DFT results

Within r2SCAN+D3(BJ), Hf1 S3 Se3 Zr2 [R3] is found to have a unit cell volume (hexagonal axes) of 646.6 Å³ and a number of atoms in the cell of 27.
Within GGA-PBEsol, Cd2 Mg1 S6 Zn3 [P1] is found to have a conventional cell volume of 257.4 Å³ and a number of formula units Z of 1.
Within GGA-PBEsol, As1 P3 Sn4 Sr4 [Cm] is found to have a unit cell volume of 664.4 Å³ and a number of atoms in the cell of 24.
Within SevenNet-l3i5 (machine-learned potential), SiGe [I-4m2] is found to have a unit-cell volume of 264.4 Å³ and a number of atoms in the cell of 12.